Formula; Space group; Case; Theory; Remark; Result
Mn4Si5O15; P-1; -; r2SCAN+U; -; "distance to the convex hull 67 meV/atom; mass density 3.59 g/cm^3"
TiNb6Ga; Amm2; -; r2SCAN; -; calculated Eg 0.00 eV
KCdSb; P4/nmm; interstitial H; r2SCAN+rVV10 with HSE06 band edges; -; "(+/0) thermodynamic transition level above the valence band edge 0.36 eV; (+/0) thermodynamic transition level below the conduction band edge 0.01 eV"
Sr5RhAg; P21/m; -; r2SCAN; -; "mean Sr Bader volume 33.2 Å^3; mean Rh Bader volume 52.9 Å^3; mean Ag Bader volume 57.6 Å^3"
Cd4TeSeS2; I-42m; V_Te center, optimal growth conditions for forming the defect; r2SCAN+rVV10 with HSE06 band edges; further charges may be stable; "formation energy at the VBM for charge state +2 -0.26 eV; formation energy at the VBM for charge state +1 1.00 eV; formation energy at the VBM for charge state 0 1.53 eV"
AlIn3P2AsSb; P1; ε_[010] = -1%, uniaxial; r2SCAN; -; lowest optical phonon frequency at Γ (imaginary shown as negative) 60.62 cm^-1
ScCu4In; F-43m; -; r2SCAN; may be too low, without LO-TO splitting; highest phonon frequency ω_max 305 cm^-1
CrAs2(100) slab; Cmc21; 9.1 Å thin film; PBEsol+DMFT; -; "long-time d-shell moment in the paramagnet (maximum over sites) 3.958 Bohr magnetons; maximum instantaneous local moment of a d shell 4.100 Bohr magnetons"
Ni14GaAs; P4/mmm; -; r2SCAN; -; magnetic moment 0.50 μB per atom
C12H10CdN2O4; I4122; -; r2SCAN+rVV10; without LO-TO splitting; highest optical phonon frequency at Γ 3180 cm^-1
MgCo2Ge2; I4/mmm; -; r2SCAN; -; "per-atom electron population of the occupied Co(3d) states 8.1; occupied Co 3d band center relative to the Fermi level -1.81 eV; per-atom electron population of the occupied Ge(4s) states 1.5; occupied Ge 4s band center relative to the Fermi level -9.47 eV; per-atom electron population of the occupied Ge(4p) states 3.3; occupied Ge 4p band center relative to the Fermi level -3.91 eV"
chalcopyrite MgSiAs2; I-42d; bands: hse06, direction: fastest, kelvin: 300, field: 100, length: 50, height: 0.53; ensemble Monte Carlo (on r2SCAN's valleys corrected by HSE06, with an input set by hand); with an input chosen by hand; "electron vd,max 1.24 10⁷ cm/s; field strength at which the electron drift velocity rises to 90% of its maximum 35 kV/cm; field Ep at the maximum of the electron velocity-field characteristic 50 kV/cm; percentage fall in electron velocity from its maximum on doubling the field 22 %; v_drift (electrons, F = 100 kV/cm) 0.96 10⁷ cm/s; average energy per electron in an electric field of 100 kV/cm 0.497 eV"